With r²SCAN, we obtain for F1 La1 Te1 [P6̄m2] a largest Pockels coefficient of 7.79 pm/V, a largest n3r of 139 pm/V and a largest n3r over the permittivity along the field of 8.58 pm/V.
With r2SCAN and r2SCAN+rVV10, we obtain for beta-SeO2 [Pmc21] a largest Pockels coefficient of 11.4 pm/V, a largest n3r of 87.6 pm/V and a largest n3r over the permittivity along the field of 10.2 pm/V.
With r²SCAN, we obtain for ordered CuGa₀.₅Al₀.₅S₂ [I4̄2m] a largest Pockels coefficient of 0.64 pm/V, a largest n3r of 11.0 pm/V and a largest n3r over the permittivity along the field of 1.21 pm/V.
With r²SCAN, we obtain for Ga1 In1 Mg3 O6 [R3m] a largest Pockels coefficient of 1.48 pm/V, a largest n3r of 8.46 pm/V and a largest n3r over the permittivity along the field of 0.91 pm/V.
Calculations on O1 Zn1 [P6₃mc] with r²SCAN yield a largest Pockels coefficient of 4.28 pm/V, a largest n3r of 40.6 pm/V and a largest n3r over the permittivity along the field of 4.35 pm/V.
With r2SCAN and r2SCAN+rVV10, we obtain for Hg2 Mg1 S3 [Cmc2₁] a largest Pockels coefficient of 9.70 pm/V, a largest n3r of 155 pm/V and a largest n3r over the permittivity along the field of 10.9 pm/V.
Calculations on P5 Sb1 [Cm] with r2SCAN and r2SCAN+rVV10 yield a largest Pockels coefficient of 19.6 pm/V, a largest n3r of 736 pm/V and a largest n3r over the permittivity along the field of 61.3 pm/V.
With r²SCAN, we obtain for ordered Ga₀.₂Al₀.₈P [Imm2] a largest Pockels coefficient of 1.07 pm/V, a largest n3r of 22.9 pm/V and a largest n3r over the permittivity along the field of 2.32 pm/V.
Calculations on P2 Rh1 Si3 [P1] with r²SCAN yield a largest Pockels coefficient of 2.79 pm/V, a largest n3r of 210 pm/V and a largest n3r over the permittivity along the field of 9.94 pm/V.
Calculations on As2 Ba1 Ca1 Zn1 [Cmc2₁] with r2SCAN and r2SCAN+rVV10 yield a largest Pockels coefficient of 2.76 pm/V, a largest n3r of 80.6 pm/V and a largest n3r over the permittivity along the field of 4.50 pm/V.
Calculations on Sr3Lu4O9 [R3] with r²SCAN yield a largest Pockels coefficient of 2.54 pm/V, a largest n3r of 18.9 pm/V and a largest n3r over the permittivity along the field of 0.99 pm/V.